C12H10N2O7S2Zn2 (P-1) by r2SCAN+rVV10 → nearest-neighbour bond length d(H–O) 0.98 Å, nearest-neighbour bond length d(H–C) 1.08 Å, nearest-neighbour bond length d(N–C) 1.32 Å, shortest C–C bond length 1.36 Å, nearest-neighbour bond length d(O–S) 1.49 Å, nearest-neighbour bond length d(Zn–O) 1.95 Å
La2CdSi (Pmmm) by optB88-vdW → calculated Eg 0.00 eV